Calculated properties

## ilmenite-type lithium metatantalate in R-3
DD-r2SCANH with spin-orbit coupling results
calculated band gap: 7.2 eV
experiment: LiTaO3 (R3c): band gap 4.7 eV

## MnCrVSe$_{3}$ in Cc
r²SCAN results
magnetic moment: 0.0 μB per atom